Simulation summary

With HISS, we obtain for InWZr2 [P4/mmm, No. 123] an elastic Debye temperature of 277.7 K.
Calculations on HfZrTaCu [I4/mmm] with PET-OMat-S (machine-learned potential) yield an elastic Debye temperature of 275.9 K.
Calculations on wurtzite MgS [P6_3mc, No. 186] (from an initial WZ structure) with DFT (PBEsol) yield an elastic Debye temperature of 347.5 K.
Calculations on Ni3O6Tl [C2/m, No. 12] with DFT (PBEsol) yield an elastic Debye temperature of 314.4 K.